Simulation summary

According to PBEsol, rock-salt CaO (Fm3̄m, No. 225) has a cell volume V of 108.9 Å³ and a number of atoms in the cell of 8. According to SCAN+rVV10, ZrSi3CGe3 (P3m1) has a unit-cell volume of 156.6 Å³ and a number of formula units Z of 1.